Q: What does r2SCAN give for CrAu2 (C2/m)?
A: The normalized volume derivative of the magnetic moment, (V/M)(dM/dV) is 0.41 and the bulk modulus of elasticity is 129 GPa.

Task: estimate the r2SCAN result for Mn3Fe3Ge2 (P-6m2).
Answer: normalized volume derivative of the magnetic moment, (V/M)(dM/dV) 0.98 and bulk modulus of elasticity 107 GPa

Q: What does r2SCAN give for FePd3Pt2 (Cmmm)?
A: The normalized volume derivative of the magnetic moment, (V/M)(dM/dV) is 0.36 and the bulk modulus of elasticity is 214 GPa.

Task: estimate the r2SCAN+rVV10 result for CrTiTe4 (C2/m).
Answer: normalized volume derivative of the magnetic moment, (V/M)(dM/dV) 0.34 and bulk modulus of elasticity 32.1 GPa

Task: estimate the r2SCAN+U result for Ag4Ni2F9 (C2/c).
Answer: normalized volume derivative of the magnetic moment, (V/M)(dM/dV) 0.06 and bulk modulus of elasticity 56.8 GPa

Q: What does r2SCAN give for Mn3Co8Si5 (Pm-3m)?
A: The normalized volume derivative of the magnetic moment, (V/M)(dM/dV) is 0.32 and the bulk modulus of elasticity is 237 GPa.

Task: estimate the r2SCAN result for Ba4MgSbO8 (Cmmm).
Answer: normalized volume derivative of the magnetic moment, (V/M)(dM/dV) 0.18 and bulk modulus of elasticity 94.0 GPa

Q: What does r2SCAN give for Sc3CoIn2 (P4/mmm)?
A: The normalized volume derivative of the magnetic moment, (V/M)(dM/dV) is 0.83 and the bulk modulus of elasticity is 80.5 GPa.